| compound | symmetry | system | functional | result |
|---|---|---|---|---|
| V₃As₂ | C2/m, monoclinic | - | r2SCAN | V 3d partial density of states at the Fermi level per eV per V atom 0.67; As 4s partial density of states at the Fermi level per eV per As atom 0.006; As 4p partial density of states at the Fermi level per eV per As atom 0.095 |
| Cu₂ZnGeTe₄ | I4̄, tetragonal | interstitial Br atom (Brᵢ) | the study of a defect (r²SCAN, against HSE06's band edges) | formation energy of the defect with the Fermi level at mid-gap, under growth conditions that favour it 2.95 eV; ΔE_f of the interstitial (E_F at mid-gap, μ of the pure element) 1.87 eV |
| Cs₂Ce₂ScS₆ | C2/m, monoclinic | - | r²SCAN+rVV10 | first-neighbor distance r(Sc–S) 2.62 Å; first-neighbor distance r(Ce–S) 2.78 Å; first-neighbor distance r(Cs–S) 3.47 Å |
| AgPd₂AuF₈ | P1̄, triclinic | - | r²SCAN+rVV10 | Ag-site field-gradient asymmetry parameter 0.12 |
| K₂H₂AlOF₅ | Cmcm, orthorhombic | Co substituting for Al (CoAl), sublattice concentration 1/4 | r2SCAN | substitution energy E_sub 6.8 eV |
| SrCeI₄ | C2/c, monoclinic | - | r²SCAN+U | u_rms(I) along a at 298 K 0.135 Å; rms displacement u_rms of I along [010] at T = 298 K 0.137 Å; root-mean-square displacement of iodine along the c axis at 298 K 0.138 Å |
| Ba₂Mg₃In₅ | Ibam, orthorhombic | - | r2SCAN | average QTAIM atomic volume of Ba 30.6 Å³; average QTAIM atomic volume of Mg 10.3 Å³; average QTAIM atomic volume of In 41.0 Å³ |
| MgCdTe₂ | P3m1, trigonal | Li substituting for Mg (LiMg) | r²SCAN+rVV10 with HSE06 band edges | (0/−) charge transition level above the VBM 0.15 eV; (0/−) charge transition level below the CBM 2.07 eV |